Computed values

tetragonal AuRh₄ [I4/m] / HSE / unit cell volume (Z = 2) 142.7 Å³
rhombohedral InAlO₃ [R3c] / GGA-PBE / volume of the unit cell (hexagonal axes, 30 atoms) 317.7 Å³
Zr2FePd [P4/mmm] / HSE (remark: doubtful) / unit cell volume 72.68 Å³ / number of formula units Z 1
orthorhombic CSiGe₂ [Pmn2₁] / GFN1-xTB (tight binding) / volume of the conventional unit cell 140.5 Å³ / number of formula units Z 2
monoclinic Al₂GaInP₂Sb₂ [P2] / SCAN+rVV10 / volume of the conventional unit cell 204.3 Å³ / number of formula units Z 1
tetragonal Pd₂BaPAs [P4/mmm] / GGA-PBE / unit-cell volume (10 atoms) 221.3 Å³ / volume per atom 22.13 Å³
trigonal MgYLiBr₆ [P312] / r2SCAN+rVV10 / cell volume 253.1 Å³ / number of atoms in the cell 9
cubic Nb₃Se [Pm3̄n] / r2SCAN+rVV10 / cell volume V 137.4 Å³ / number of atoms in the cell 8
Mg4SnGeO4Se4 [Cm] / GGA-PBEsol / unit cell volume 578.0 Å³ / number of formula units Z 2 / volume per atom 20.64 Å³
orthorhombic Cu₄CaP₂ [Cmmm] / PET-MAD-S 1.6 (machine-learned potential) / unit-cell volume (14 atoms) 200.8 Å³
tetragonal ZrNbO₄ [P4̄m2] / GGA-PBE / volume of the unit cell 66.83 Å³ / number of atoms in the cell 6 / volume per atom 11.14 Å³
rhombohedral YRaS₂ [R3̄m] / r²SCAN / volume of the unit cell (hexagonal axes) 325.1 Å³ / number of atoms in the cell 12 / volume per atom 27.09 Å³